Computed values

We ran r²SCAN shifted to the HSE06 gap on PdU2S4 [Fdd2] and found that its refractive index extrapolated to infinite wavelength is 3.58, its high-frequency dielectric constant is 12.8, its n at 589 nm is 3.39, its optical birefringence (λ → ∞) is 0.651, its refractive-index anisotropy at 589 nm is 0.483 and its absorption threshold for vertical transitions at α = 1 μm⁻¹ is 1.11 eV. When Cu2ZnSnSe2S2 [Fmm2] is calculated with r2SCAN, the Zn NQCC (absolute value) is 2.85 MHz, the highest Zn NQR frequency is 0.810 MHz, the main component Vzz of the EFG tensor at Sn is -2.66 ×10²¹ V/m², the Sn quadrupolar asymmetry parameter ηQ is 0.08, the main component Vzz of the EFG tensor at Se is 26.7 ×10²¹ V/m² and the Se quadrupolar asymmetry parameter ηQ is 0.54. We ran r2SCAN on MnFe3Pt12 [P4/mmm] and found that its stiffness coefficient c11 is 334 GPa, its stiffness coefficient c12 is 191 GPa, its stiffness coefficient c13 is 202 GPa, its stiffness coefficient c33 is 327 GPa, its stiffness coefficient c44 is 121 GPa and its stiffness coefficient c66 is 105 GPa. When Cs2GeOS2 [C2/m] is calculated with r²SCAN+rVV10, the V/N is 30 Å³ per atom. We ran r²SCAN+rVV10 on Cs2Lu2Sb2S [I4/mmm] and found that its Lu NQCC (absolute value) is 1406 MHz, its highest Lu NQR frequency is 271 MHz, its main component Vzz of the EFG tensor at Sb is -7.47 ×10²¹ V/m², its Sb quadrupolar asymmetry parameter ηQ is 0.00, its Sb NQCC (absolute value) is 98.0 MHz and its highest Sb NQR frequency is 29.4 MHz. When La2YHf [Pmmm] is calculated with PBEsol (remark: without LO-TO splitting), the top zone-centre optical mode is 128 1/cm. We ran r²SCAN+U on InTiF4 [C2/c] and found that its electron effective mass me* at 4° from c is 11 m0 and its effective mass of electrons along the crystallographic b axis is 11 m0. We ran MS2 on Mn3ZnSeTe3 [P3m1] (with the lattice vectors of Cd3ZnSeTe3) and found that its largest single-site spin moment (m_max) is 4.384 Bohr magnetons.